Simulation summary

Compound & Symmetry & Theory & Screening parameter [Å⁻¹] \\
\hline
rhombohedral Ca$_{3}$PbS$_{4}$ & R$\bar{3}$m & a fit to the RPA's screening (on r²SCAN's bands) & 1.26 \\
tetragonal Cu$_{2}$ZnHfTe$_{4}$ & I$\bar{4}$ & a fit to the RPA's screening (on r²SCAN's bands) & 1.18 \\
rhombohedral GaSiTe & R$\bar{3}$m & a fit to the RPA's screening (on r²SCAN's bands) & 1.18 \\
orthorhombic Zn$_{2}$AlPSe$_{2}$ & Cmc2$_{1}$ & a fit to the RPA's screening (on r²SCAN's bands) & 1.22 \\
orthorhombic NaCuZrS$_{3}$ & Pnma & a fit to the RPA's screening (on r²SCAN's bands) & 1.26 \\